Calculated properties

DFT (PBE) run on GeS2 [Pa-3] finished: unit-cell volume = 221.2 Å³, number of formula units Z = 4